DFT results

Calculations on MnNi$_{9}$Si$_{2}$ (P4/mmm, No. 123) with r2SCAN yield a conventional cell volume (12 atoms) of 128.0 Å³.

With r2SCAN+SOC, we obtain for Ti$_{2}$GeC (R3m, No. 160) a conventional cell volume (hexagonal axes, Z = 3) of 160.0 Å³ and a volume per atom of 13.33 Å³.

With r2SCAN+D3(BJ), we obtain for PtNiS$_{4}$ (P2/m, No. 10) a conventional cell volume of 101.9 Å³ and a number of formula units Z of 1.

Calculations on CoPtAgAl (P4mm, No. 99) with PBE yield a conventional cell volume of 57.75 Å³, a number of atoms in the cell of 4 and a volume per atom of 14.44 Å³.